| Crystal | Space group | Method | Result |
|---|---|---|---|
| RhAu4Zn5 | P4/mmm, No. 123 | r2SCAN | maximum ρλ over the transport axes 14.3 ×10⁻¹⁶ Ω m² |
| Nb2MoIr | P4/mmm, No. 123 | r2SCAN | maximum ρλ over the transport axes 10.0 ×10⁻¹⁶ Ω m² |
| Pd3Pt2In | P21/m, No. 11 | r2SCAN | maximum ρλ over the transport axes 12.4 ×10⁻¹⁶ Ω m² |
| Ag2AuAl | I4/mmm, No. 139 | r2SCAN | maximum ρλ over the transport axes 14.8 ×10⁻¹⁶ Ω m² |
| Zr2Pd2In | P42/mnm, No. 136 | r2SCAN | maximum ρλ over the transport axes 29.5 ×10⁻¹⁶ Ω m² |
| La2Pt3SnGe4 | P-4m2, No. 115 | r2SCAN | maximum ρλ over the transport axes 57.8 ×10⁻¹⁶ Ω m² |
| Mg3InGa2 | P4/mmm, No. 123 | r2SCAN | maximum ρλ over the transport axes 8.81 ×10⁻¹⁶ Ω m² |
| Ti2MoMn3 | P4/mmm, No. 123 | r2SCAN | maximum ρλ over the transport axes 15.5 ×10⁻¹⁶ Ω m²; current spin polarisation P -18 % |
| SrPd2AsP | I4mm | r2SCAN | maximum ρλ over the transport axes 16.9 ×10⁻¹⁶ Ω m² |
| Mg4Ag2Au3 | C2/m, No. 12 | r2SCAN | maximum ρλ over the transport axes 11.6 ×10⁻¹⁶ Ω m² |
| Y2SiAs | Cmcm, No. 63 | r2SCAN | maximum ρλ over the transport axes 55.6 ×10⁻¹⁶ Ω m² |
| MnAu | P4/mmm, No. 123 | r2SCAN | maximum ρλ over the transport axes 12.2 ×10⁻¹⁶ Ω m² |
| CoPd4Pt5 | P4/mmm | r2SCAN | maximum ρλ over the transport axes 11.1 ×10⁻¹⁶ Ω m²; current spin polarisation P 15 % |
| Pd4AuSn | C2/m | r2SCAN | maximum ρλ over the transport axes 13.5 ×10⁻¹⁶ Ω m² |
| CaGa2Ge | Pnma, No. 62 | r2SCAN | maximum ρλ over the transport axes 92.4 ×10⁻¹⁶ Ω m² |
| Y2MgS3 | I4/mmm, No. 139 | r2SCAN | maximum ρλ over the transport axes 341 ×10⁻¹⁶ Ω m² |
| Ca2Pd3AuSi4 | P-4m2, No. 115 | r2SCAN | maximum ρλ over the transport axes 15.0 ×10⁻¹⁶ Ω m² |
| Sr3Pd2Ag7 | R-3m, No. 166 | r2SCAN | maximum ρλ over the transport axes 17.1 ×10⁻¹⁶ Ω m² |
| Y4Ru2CuZn | R-3m | r2SCAN | maximum ρλ over the transport axes 12.6 ×10⁻¹⁶ Ω m² |
| TiSeS | P2/m, No. 10 | r²SCAN+rVV10 | maximum ρλ over the transport axes 500 ×10⁻¹⁶ Ω m² |
| Nb9WO25 | C2, No. 5 | r²SCAN+U | maximum ρλ over the transport axes 348 ×10⁻¹⁶ Ω m²; current spin polarisation P 28 % |
| Ti4GaC2 | Cmcm, No. 63 | r2SCAN | maximum ρλ over the transport axes 22.7 ×10⁻¹⁶ Ω m² |
| Ni13Al2 | P-1, No. 2 | r2SCAN | maximum ρλ over the transport axes 10.9 ×10⁻¹⁶ Ω m²; current spin polarisation P 74 % |
| Zr2Ir4Zn3 | C2/m, No. 12 | r2SCAN | maximum ρλ over the transport axes 28.0 ×10⁻¹⁶ Ω m² |